Crystal & Space group & System & Functional & Result \\
\hline
Ag$_{5}$AuF$_{4}$ & Cm, No. 8 & - & r2SCAN + SOC & valence-band spin-splitting energy 24 meV; CB spin splitting 12 meV; CB spin-splitting coefficient α 0.23 eV Å \\
ZnSBr2 & P2 & - & r²SCAN & formation energy -0.77 eV per atom \\
K2PbBe2F8 & R-3m & electrons & r2SCAN + SOC & maximum power factor divided by relaxation time at room temperature 10 ×10¹⁰ W/(m K² s); maximum power factor divided by relaxation time at 600 K 9.2 ×10¹⁰ W/(m K² s); maximum power factor divided by relaxation time at 900 K 7.1 ×10¹⁰ W/(m K² s) \\
TaO & Pm-3m & - & r²SCAN & energy below which phonons contribute half of the electrical resistivity at 77 K 16 meV \\